Computed values

Within Meep, on PBEsol, eta-carbide-type Zr3Zn3O (gap: HSE06, wavelength: 193, period: 100, width: 30, height: 150) is found to have a wire-grid extinction ratio at 193 nm of 14.2 dB and a wire-grid transmittance at 193 nm of 31 %.